- Al in place of Ge or Si at the interface of Si0.5Ge0.5 on Ge(001), 1.55×10¹⁴ per cm²: DFT-HSE06 (remark: the alloy is an ordered stand-in) segregation energy from bulk Ge 0.04 eV, interfacial segregation energy relative to bulk Si0.5Ge0.5 -0.22 eV, dopant energy difference (Si0.5Ge0.5 interior minus Ge interior) 0.26 eV
- Al in place of Ge or Si at the interface of Ge on Si(001), 1.69×10¹⁴ per cm²: DFT-r2SCAN segregation energy from bulk Si -0.65 eV, segregation energy from bulk Ge 0.10 eV, impurity energy in bulk germanium relative to bulk silicon -0.75 eV
- H as an interstitial at the interface of C54-TiSi2(111) on Si(001), 0.56×10¹⁴ per cm²: DFT-r2SCAN (remark: an idealized interface; this method failed its lab check) segregation energy from bulk Si -1.90 eV, E_interface − E_bulk(C54-TiSi2) of the dopant -0.82 eV, change in electron barrier height upon doping 0.00 eV
- F as an interstitial at the interface of NiGe(010) on Ge(001), 1.55×10¹⁴ per cm²: DFT-HSE06 (remark: another sort of site lies lower; a lone dopant may differ; an idealized interface; the same calculation in r2SCAN failed its lab check) segregation energy from bulk Ge -0.92 eV, interfacial segregation energy relative to bulk NiGe -2.29 eV, dopant energy difference (NiGe interior minus Ge interior) 1.37 eV
- tellurium replacing silicon at the interface between NiSi(001) and Si(001), 1.12×10¹⁴ cm⁻²: DFT-HSE06 (remark: a nearly equal site gives another shift; the contact is strongly strained; the reference site may not be converged; an idealized interface; the same calculation in r2SCAN failed its lab check) segregation energy from bulk Si -2.49 eV, interfacial segregation energy relative to bulk NiSi -2.21 eV, dopant energy difference (NiSi interior minus Si interior) -0.28 eV